Simulation summary

V₅O₉ (P1); r2SCAN+U; unit-cell volume: 283.9 Å³; number of atoms in the cell: 28
InGa₆TcSi₈O₂₈ (P1); r2SCAN; unit-cell volume: 494.6 Å³; number of formula units Z: 1; volume per atom: 11.24 Å³